Simulation summary

Calculations on SrCu2Si2 in #139 with DFT (LDA) yield a unit cell volume of 162.7 Å³, a number of formula units Z of 2 and a volume per atom of 16.27 Å³.